r2SCAN predicts that the aluminum self-interstitial (Al$_{i}$) in tetragonal aluminum silicide (Al$_4$Si) (I4/m) (remark: with one Si atom pushed out of its site, with the framework broken) has a binding energy of one added Al atom of -1.57 eV.